Computed values

We ran MEAM (force field) on B1 niobium monocarbide (-0.8% biaxial strain in the (001) plane) and found that its lowest zone-center optical phonon frequency (negative if imaginary) is 513.0 1/cm.